First-principles data

klebelsbergite (Sb4O4(SO4)(OH)2), H monovacancy, Wyckoff position 4a at (0.14, -0.02, 0.11), chemical potentials set by the host's decomposition phases by r2SCAN with HSE06 band edges (remark: further charges may be stable) => formation energy at the VBM for charge state +1 0.12 eV, formation energy at the VBM for charge state 0 1.69 eV, formation energy at the VBM for charge state -1 2.62 eV
zinc-blende InAs (F-43m), interstitial Na, in the growth that favours it most by r2SCAN+rVV10 with HSE06 band edges => formation energy at the VBM for charge state +1 -0.11 eV, formation energy at the VBM for charge state 0 0.32 eV
hexagonal SrHfSi3O9 (P-6c2), La atom occupying a Sr lattice site, in the growth environment that most promotes this defect by r2SCAN with HSE06 band edges => formation energy at the VBM for charge state +1 -3.60 eV, formation energy at the VBM for charge state -1 8.70 eV
MgZnSe2 (Pmc21), Li on Zn's site, in the growth that favours it most by r2SCAN+rVV10 with HSE06 band edges (remark: further charges may be stable) => formation energy at the VBM for charge state +1 1.48 eV, formation energy at the VBM for charge state 0 1.00 eV, formation energy at the VBM for charge state -1 1.57 eV
antifluorite dimagnesium carbide, Ni atom occupying a Mg lattice site, in the growth environment that most promotes this defect by r2SCAN with HSE06 band edges (remark: further charges may be stable) => formation energy at the VBM for charge state -2 4.24 eV
monoclinic Al4(P2S6)3 (C2), H interstitial, in the growth environment that most promotes this defect by r2SCAN+rVV10 with HSE06 band edges => formation energy at the VBM for charge state +1 -0.30 eV, formation energy at the VBM for charge state 0 1.81 eV, formation energy at the VBM for charge state -1 3.44 eV
tetragonal LaZnSbO (P4/nmm), Zn monovacancy, in the growth environment that most promotes this defect by r2SCAN with HSE06 band edges => formation energy at the VBM for charge state 0 0.74 eV, formation energy at the VBM for charge state -1 0.76 eV, formation energy at the VBM for charge state -2 0.80 eV
orthorhombic Si2(CN2)N2 (Aea2), W interstitial, in equilibrium with the host's decomposition products by r2SCAN with HSE06 band edges (remark: further charges may be stable) => formation energy at the VBM for charge state -2 14.08 eV, formation energy at the VBM for charge state -3 19.06 eV
orthorhombic MgPd2PtO6 (Cmmm), O monovacancy, 8p site at (0.21, 0.37, 0), in equilibrium with the host's decomposition products by r2SCAN with HSE06 band edges => formation energy at the VBM for charge state 0 1.57 eV, formation energy at the VBM for charge state -1 1.73 eV, formation energy at the VBM for charge state -2 2.63 eV
tetragonal Sr2CaBN3 (P4/mmm), H interstitial, in the growth environment that most promotes this defect by r2SCAN with HSE06 band edges (remark: further charges may be stable) => formation energy at the VBM for charge state +1 -0.87 eV, formation energy at the VBM for charge state -1 2.42 eV
MgSn2O3 (Pnma), interstitial Mg, in the growth that favours it most by r2SCAN with HSE06 band edges (remark: further charges may be stable) => formation energy at the VBM for charge state +2 2.25 eV, formation energy at the VBM for charge state 0 4.35 eV
orthorhombic Mo2O4(P2O7) (Pnma), N atom occupying an O lattice site, 4c site at fractional coordinates (0.41, 0.25, 0.86), growth optimized for forming this defect by r2SCAN with HSE06 band edges => formation energy at the VBM for charge state +1 4.00 eV, formation energy at the VBM for charge state 0 4.41 eV, formation energy at the VBM for charge state -1 6.62 eV
skippenite (Bi2TeSe2), Pb atom occupying a Bi lattice site, in the growth environment that most promotes this defect by r2SCAN+rVV10 with HSE06 band edges => formation energy at the VBM for charge state 0 0.72 eV, formation energy at the VBM for charge state -1 0.72 eV
AgZnGaTe3 (Cm), V on Zn's site, in the growth that favours it most by r2SCAN+rVV10 with HSE06 band edges => formation energy at the VBM for charge state +1 0.93 eV, formation energy at the VBM for charge state 0 1.12 eV, formation energy at the VBM for charge state -1 2.48 eV
BaSi2O5 (C2/c), N on O's site, site 8f at 0.24 0.44 0.78, in the growth that favours it most by r2SCAN with HSE06 band edges => formation energy at the VBM for charge state +1 1.73 eV, formation energy at the VBM for charge state 0 2.60 eV, formation energy at the VBM for charge state -1 5.24 eV
orthorhombic KCa4(BO3)3 (Ama2), F atom occupying an O lattice site, 4b (0.25 0.03 0.59), allowed μ_i giving the lowest defect E_form by r2SCAN with HSE06 band edges => formation energy at the VBM for charge state +1 -2.77 eV, formation energy at the VBM for charge state 0 2.57 eV, formation energy at the VBM for charge state -1 7.36 eV